Within DFT-PBEsol, BaEu₄Y [P4/mmm] is found to have a volume of 38.9 Å³ per atom.